First-principles data

Task: estimate the r2SCAN+rVV10 result for ZnBeTe2 in R3m.
Answer: volume of the conventional unit cell (hexagonal axes, 12 atoms) 303.2 Å³ and volume per atom 25.27 Å³

Task: estimate the MACE-MPA-0 (machine-learned potential) result for ordered Ta0.25Nb0.75N in Pmm2, #25.
Answer: volume of the conventional unit cell (8 atoms) 86.88 Å³

Q: What does r2SCAN+U give for CaMnRuO6 in P312, #149?
A: The volume of the conventional unit cell is 109.1 Å³, the number of atoms in the cell is 9 and the volume per atom is 12.12 Å³.

Task: estimate the DFT-r2SCAN result for AgScF4 in P21/c, #14.
Answer: volume of the conventional unit cell 171.2 Å³ and number of formula units Z 2